Calculated properties

At the DFT-r2SCAN level, CoMn₂H₇ (#44) shows a volume of the conventional unit cell (20 atoms) of 155.4 Å³ and a volume per atom of 7.770 Å³.

At the optB86b-vdW level, CdEuGeS₄ (#40) shows a cell volume (Z = 4) of 653.5 Å³.

At the DFT-PBEsol level, ZnKRbO₂ (#107) shows a cell volume (10 atoms) of 212.7 Å³.

According to DFT-PBE, Ir₃CoSi₄ (#6) has a volume of the unit cell (Z = 1) of 109.8 Å³ and a volume per atom of 13.73 Å³.

At the r2SCAN+rVV10 level, PbAuSb (#186) shows a unit cell volume of 161.4 Å³ and a number of atoms in the cell of 6.

According to DFT-r2SCAN, Pt₂ZrSc (#38) has a unit cell volume (Z = 2) of 150.7 Å³ and a volume per atom of 18.84 Å³.

At the optB86b-vdW level, GaInS₂ (#140) shows a unit-cell volume of 368.0 Å³ and a number of formula units Z of 4.

According to PBE+U, Mn₄KF₁₃ (#82) has a unit cell volume (Z = 2) of 466.6 Å³.

At the r2SCAN+rVV10 level, Mo₃WSe₈ (#194) shows a cell volume (24 atoms) of 495.8 Å³ and a volume per atom of 20.66 Å³.

At the DFT-r2SCAN level, CrN (P63/mmc) shows a unit-cell volume of 70.32 Å³, a number of formula units Z of 4 and a volume per atom of 8.790 Å³.

According to DFT-r2SCAN, Zn₃V (#221) has a cell volume V (4 atoms) of 54.00 Å³.

At the PET-OMat-S (machine-learned potential) level, NiAs-type CuSn (#194) shows a conventional cell volume of 77.63 Å³ and a number of atoms in the cell of 4.

According to r2SCAN+U, V₃Mg₃CuKO₁₂ (#15) has a volume of the unit cell of 981.6 Å³, a number of atoms in the cell of 80 and a volume per atom of 12.27 Å³.

According to AM05, NaBC (P-6m2) has a unit cell volume (3 atoms) of 28.51 Å³.

According to DFT-PBEsol, AgNb (#65) has a unit cell volume of 67.78 Å³ and a number of formula units Z of 2.

According to r2SCAN+rVV10, (CH₄)₂(S₆) (#147) has a cell volume V of 233.3 Å³, a number of atoms in the cell of 16 and a volume per atom of 14.58 Å³.

According to r2SCAN+rVV10+SOC, CdPt₂Rh (#12) has a unit cell volume (Z = 2) of 123.1 Å³.

At the DFT (LDA) level, Sc3In2N5 (Immm) shows a unit cell volume of 228.3 Å³ and a number of atoms in the cell of 20.

At the DFT-r2SCAN level, NiAs-type magnesium polonide shows a volume of the unit cell (4 atoms) of 115.8 Å³ and a volume per atom of 28.94 Å³.

According to MACE-MPA-0 (machine-learned potential), LuMg₄La₃ (#123) has a volume of the conventional unit cell of 238.4 Å³ and a number of formula units Z of 1.

At the DFT (LDA) level, Al₂PtIr (#47) shows a cell volume V (4 atoms) of 54.70 Å³ and a volume per atom of 13.67 Å³.

According to DFT-r2SCAN, ReV₂NaO₉ (#85) has a conventional cell volume (26 atoms) of 400.9 Å³.

According to r2SCAN+rVV10, Ba₄TeAt₄ (#12) has a unit-cell volume (18 atoms) of 842.0 Å³.

At the DFT-PBEsol level, Cd₆S₂SeTe₃ (#12) shows a unit cell volume (Z = 2) of 565.9 Å³.

At the DFT-r2SCAN level, ZnNi(CN)4 (P42/mcm) shows a unit-cell volume (Z = 2) of 355.2 Å³.

According to r2SCAN+rVV10, As2S3 (P21) has a cell volume V of 249.8 Å³ and a number of formula units Z of 2.

At the rev-vdW-DF2 level, MoWS₂Se₂ (#187) shows a volume of the unit cell of 117.1 Å³ and a number of formula units Z of 1.

According to optB88-vdW, Hf₂SnS₂Se₄ (#5) has a cell volume V (18 atoms) of 462.8 Å³.

According to PET-OMat-S+D3(BJ) (machine-learned potential), Nb2W2O11 (R-3m) has a volume of the conventional unit cell (hexagonal axes, Z = 3) of 732.5 Å³ and a volume per atom of 16.28 Å³.

At the SevenNet-l3i5 (machine-learned potential) level, CuZnGa₂In₂O₈ (#6) shows a conventional cell volume (Z = 1) of 169.5 Å³ and a volume per atom of 12.10 Å³.

According to GFN1-xTB (tight binding), GeSi6C (Pm) has a unit cell volume of 153.8 Å³, a number of formula units Z of 1 and a volume per atom of 19.22 Å³.

According to DFT-r2SCAN, RhCo₂Y₆ (#12) has a volume of the unit cell of 862.2 Å³, a number of atoms in the cell of 36 and a volume per atom of 23.95 Å³.